Computed values

molybdenite (MoS₂) (P6₃/mmc, #194), interstitial H adjacent to a Ta substitutional on Mo / HSE06 / association energy (energy cost of separating the pair) for neutral defects: 1.47 eV
trigonal CdS₄Se₂Zn₅ (P3m1, #156), at 0.5 gigapascals / LDA / calculated bandgap energy: 1.3 eV
1L PdSe₂/Pd(110) interface / r²SCAN+rVV10 (remark: the sheet didn't stay whole) / W_ad (unrelaxed): 2.02 J m⁻² / interfacial separation d_int: 1.79 Å / contact work function: 4.82 eV / shift of the vacuum level caused by the 2D overlayer: 0.161 eV
film of Pt(111) on polar orthorhombic hafnia-structured ZrO₂(110) / r²SCAN+rVV10 / equilibrium interface separation d_eq: 2.12 Å
wurtzite MgO (P6₃mc, #186) / r2SCAN / Mg RMS displacement per axis at 298 K: 0.075 Å / O RMS displacement per axis at 298 K: 0.077 Å
rhombohedral AsGaPd₆Sr₂ (R3̄m, #166) / r2SCAN / mean Bader charge on strontium atoms: 1.46 e / mean Bader charge on palladium atoms: -0.53 e / mean Bader charge on gallium atoms: 0.45 e / mean Bader charge on arsenic atoms: -0.18 e
orthorhombic B₂DyRu (Pnma, #62) / r2SCAN / reflectance trough wavelength: 440 nm / reflectance at the local minimum of the reflection spectrum: 42 %
tetragonal BeP₄Si₂Zn (I4̄, #82) / r²SCAN+rVV10 with independent particles and HSE06's gap, where absorption reaches 1 per μm (remark: 0.99 eV above the gap) / optical absorption edge taken at α = 1 μm⁻¹: 2.94 eV